First-principles data

According to hybrid DFT (HSE06), YCuSe$_2$ (yttrium copper selenide) (C2/m, #12) has a unit cell volume of 376.6 Å³ and a number of atoms in the cell of 16.

At the PET-OMat-S (machine-learned potential) level, Sr2AgP (R-3m) shows a unit cell volume (hexagonal axes) of 402.4 Å³ and a number of formula units Z of 3.

According to DFT (r2SCAN), BaZn3(CO3)4 (R32) has a unit cell volume (hexagonal axes, Z = 3) of 658.8 Å³ and a volume per atom of 10.98 Å³.

According to DFT (r2SCAN), HfNF (P2$_1$/c, #14) has a unit cell volume (Z = 4) of 148.7 Å³.

At the DFT (LDA) level, Au2ZnSiTe4 (I-4) shows a unit cell volume (Z = 2) of 447.4 Å³.

According to PET-OMat-S (machine-learned potential), Si$_3$Ge$_2$Sn (P3m1, #156) has a unit cell volume (Z = 1) of 143.5 Å³ and a volume per atom of 23.91 Å³.

According to DFT (r2SCAN), NpIn3 (Pm-3m) has a unit cell volume of 99.76 Å³ and a number of atoms in the cell of 4.

At the optB86b-vdW level, FeB-type LaSi shows a unit cell volume of 202.0 Å³, a number of atoms in the cell of 8 and a volume per atom of 25.25 Å³.

At the DFT-PBE level, Pd (Fm-3m) shows a unit cell volume (4 atoms) of 61.22 Å³ and a volume per atom of 15.31 Å³.

At the non-SCC DFTB+LJ (tight binding) level, w-BN (P6$_3$mc, #186) shows a unit cell volume (4 atoms) of 26.56 Å³.

According to MACE-MPA-0 (machine-learned potential), NbTi$_5$C$_2$N$_2$ (C2, #5) has a unit cell volume (20 atoms) of 235.2 Å³.

According to r²SCAN+rVV10, LuAgTe$_2$ (lutetium silver telluride) (R-3m, #166) has a unit cell volume (hexagonal axes, Z = 3) of 336.1 Å³ and a volume per atom of 28.01 Å³.